crystal  symmetry  system  method  remark  result
Ta2W3Sb2  I4/mmm  -  r2SCAN  -  bulk elastic modulus 86 GPa
Nb3In  P4/mmm  -  LDA  doubtful: it includes the strain energy of another functional's geometry  E_form -0.03 eV per atom
Ba2SrBi6Ta6O27  Immm  -  r2SCAN  -  hull distance 19 meV/atom; E_coh per atom 5.99 eV per atom; D_calc 9.08 g/cm^3; ΔHf (incl. SOC) -2.494 eV per atom
LaTiOSe2  C2/m  -  r2SCAN  -  NN Ti–O separation 1.96 angstrom; NN La–O separation 2.45 angstrom; NN Ti–Se separation 2.60 angstrom
EuLuSi4N7  P63mc  -  r2SCAN  -  μ_Eu 6.86 Bohr magnetons
amorphous Si85La15 oxide  -  -  r2SCAN  a learned potential made the glass  form. energy -3.034 eV per atom
Li2AcPuSe4  P2/m  -  r2SCAN+rVV10  -  net magnetic moment μ 0.00 Bohr magnetons per atom
Nb3W4Mo  I4/mmm  ordered, space group I4/mmm, 50% unlike pairs  r2SCAN  -  electronic density of states near the Fermi level (within about 0.4 eV) 0.515 states/eV per atom; energy difference ΔE with respect to the P4/mmm ordered configuration -0.697 meV/atom
CrCu5  Cm  -  PBEsol  -  theoretical electronic band gap 0.00 eV
rhombohedral BS  -  absolute temperature 300 K  r2SCAN+rVV10  -  median MFP of heat-carrying phonons 250 nm; median group velocity of heat-carrying phonons 5.6 km/s; median phonon scattering time for heat-carrying modes 39 ps
HfS2  Fd-3m  substitutional phosphorus impurity at the sulfur site  r2SCAN with HSE06 band edges  further charges may be stable  photoluminescence linewidth at room temperature for recombination of a valence-band hole with the defect in charge state -1 0.33 eV
ZrGeTe4  Cmc21  absolute temperature 600 K  r2SCAN+rVV10  -  κL along a in a single 100 nm grain 2.8 W/m·K; phonon thermal conductivity in the b direction inside one 100 nm grain 0.32 W/m·K; phonon thermal conductivity in the c direction inside one 100 nm grain 0.95 W/m·K
Ho2Zn17  R-3m  (0001) surface, ending in Ho2Zn6 over Zn  r2SCAN  -  work function 4.34 eV
KTlGeSe3  C2/m  -  G0W0 with spin-orbit coupling  -  theoretical electronic band gap 2.40 eV
AgAl3  Pmmm  -  PET-OMAD-S (machine-learned potential)  -  average volume per atom 16.3 Å^3/atom
Ba8Au3N  C222  -  r2SCAN  -  mean Bader atomic volume of barium 46.6 Å3; mean Bader atomic volume of gold 51.9 Å3; mean Bader atomic volume of nitrogen 21.8 Å3